1. monoclinic Ag1 Au8 Mn2 in C2/m, monoclinic: DFT-r2SCAN stiffness coefficient c<sub>11</sub> 171 GPa, stiffness coefficient c<sub>12</sub> 123 GPa, stiffness coefficient c<sub>13</sub> 108 GPa, stiffness coefficient c<sub>22</sub> 163 GPa, stiffness coefficient c<sub>23</sub> 123 GPa, stiffness coefficient c<sub>33</sub> 171 GPa
2. triclinic Na<sub>2</sub>MnU<sub>2</sub>(C<sub>2</sub>O<sub>4</sub>)<sub>6</sub>·4H<sub>2</sub>O in P-1, triclinic: r²SCAN+U stiffness coefficient c<sub>24</sub> 3.0 GPa, stiffness coefficient c<sub>25</sub> -1.0 GPa, stiffness coefficient c<sub>26</sub> -3.4 GPa, stiffness coefficient c<sub>34</sub> 0.4 GPa, stiffness coefficient c<sub>35</sub> -3.8 GPa, stiffness coefficient c<sub>36</sub> -6.9 GPa
3. orthorhombic Fe6 O13 Sr4 in Iba2, orthorhombic: r²SCAN+U stiffness coefficient c<sub>44</sub> 63.8 GPa, stiffness coefficient c<sub>55</sub> 52.2 GPa, stiffness coefficient c<sub>66</sub> 72.4 GPa
4. monoclinic Te4 Ti2 V1 in C2/m, monoclinic: r²SCAN+rVV10 stiffness coefficient c<sub>44</sub> 42.8 GPa, stiffness coefficient c<sub>55</sub> 34.2 GPa, stiffness coefficient c<sub>66</sub> 40.2 GPa, stiffness coefficient c<sub>15</sub> -13.0 GPa, stiffness coefficient c<sub>25</sub> 6.6 GPa, stiffness coefficient c<sub>35</sub> 5.5 GPa
5. monoclinic Fe1 Ni1 P6 in C2/m, monoclinic: DFT-r2SCAN stiffness coefficient c<sub>44</sub> 114 GPa, stiffness coefficient c<sub>55</sub> 128 GPa, stiffness coefficient c<sub>66</sub> 114 GPa, stiffness coefficient c<sub>15</sub> 1.3 GPa, stiffness coefficient c<sub>25</sub> 0.2 GPa, stiffness coefficient c<sub>35</sub> -1.2 GPa
6. tetragonal Ge1 Ir1 Mn2 in P4/mmm, tetragonal: DFT-r2SCAN stiffness coefficient c<sub>11</sub> 234 GPa, stiffness coefficient c<sub>12</sub> 119 GPa, stiffness coefficient c<sub>13</sub> 118 GPa, stiffness coefficient c<sub>33</sub> 265 GPa, stiffness coefficient c<sub>44</sub> 101 GPa, stiffness coefficient c<sub>66</sub> 73.7 GPa
7. tetragonal ordered Mg<sub>0.8</sub>Zn<sub>0.2</sub>Rh in P4/mmm, tetragonal: DFT-r2SCAN stiffness coefficient c<sub>11</sub> 208 GPa, stiffness coefficient c<sub>12</sub> 104 GPa, stiffness coefficient c<sub>13</sub> 103 GPa, stiffness coefficient c<sub>33</sub> 203 GPa, stiffness coefficient c<sub>44</sub> 84.3 GPa, stiffness coefficient c<sub>66</sub> 85.3 GPa
8. half-Heusler ZrIrSb: DFT-r2SCAN stiffness coefficient c<sub>11</sub> 260 GPa, stiffness coefficient c<sub>12</sub> 114 GPa, stiffness coefficient c<sub>44</sub> 79.4 GPa
9. orthorhombic Ba5 In2 Sb6 in Pbam, orthorhombic: r²SCAN+rVV10 stiffness coefficient c<sub>44</sub> 21.8 GPa, stiffness coefficient c<sub>55</sub> 21.9 GPa, stiffness coefficient c<sub>66</sub> 22.8 GPa
10. monoclinic N3 Ta1 Y1 Zr1 in P2<sub>1</sub>/m, monoclinic: DFT-r2SCAN stiffness coefficient c<sub>44</sub> 157 GPa, stiffness coefficient c<sub>55</sub> 115 GPa, stiffness coefficient c<sub>66</sub> 124 GPa, stiffness coefficient c<sub>15</sub> 15.9 GPa, stiffness coefficient c<sub>25</sub> -11.0 GPa, stiffness coefficient c<sub>35</sub> 4.3 GPa
11. Nb2Pt9Zn in P4/mmm: DFT-r2SCAN stiffness coefficient c<sub>11</sub> 360 GPa, stiffness coefficient c<sub>12</sub> 204 GPa, stiffness coefficient c<sub>13</sub> 199 GPa, stiffness coefficient c<sub>33</sub> 347 GPa, stiffness coefficient c<sub>44</sub> 124 GPa, stiffness coefficient c<sub>66</sub> 126 GPa
12. triclinic tellurium(IV) oxide in P-1, triclinic: DFT-r2SCAN stiffness coefficient c<sub>24</sub> -7.3 GPa, stiffness coefficient c<sub>25</sub> 7.5 GPa, stiffness coefficient c<sub>26</sub> 4.7 GPa, stiffness coefficient c<sub>34</sub> 3.4 GPa, stiffness coefficient c<sub>35</sub> 15.0 GPa, stiffness coefficient c<sub>36</sub> 8.1 GPa
13. α-lead(II) orthovanadate: DFT-r2SCAN stiffness coefficient c<sub>11</sub> 81.3 GPa, stiffness coefficient c<sub>12</sub> 21.0 GPa, stiffness coefficient c<sub>13</sub> 20.8 GPa, stiffness coefficient c<sub>22</sub> 52.2 GPa, stiffness coefficient c<sub>23</sub> 23.9 GPa, stiffness coefficient c<sub>33</sub> 88.6 GPa
14. orthorhombic B3 In1 O6 in Ibam, orthorhombic: DFT-r2SCAN stiffness coefficient c<sub>44</sub> 66.0 GPa, stiffness coefficient c<sub>55</sub> 51.4 GPa, stiffness coefficient c<sub>66</sub> 32.3 GPa
15. C5H12O4 in I-4: r²SCAN+rVV10 stiffness coefficient c<sub>16</sub> -2.3 GPa
16. Sc3SiSe2 in C2/c: DFT-r2SCAN stiffness coefficient c<sub>11</sub> 151 GPa, stiffness coefficient c<sub>12</sub> 42.5 GPa, stiffness coefficient c<sub>13</sub> 53.2 GPa, stiffness coefficient c<sub>22</sub> 161 GPa, stiffness coefficient c<sub>23</sub> 54.8 GPa, stiffness coefficient c<sub>33</sub> 144 GPa